1. AgHf2O3(BO3) (P-1): HSE06 hybrid DFT computed least direct gap 3.91 eV, density 8.25 g/cm³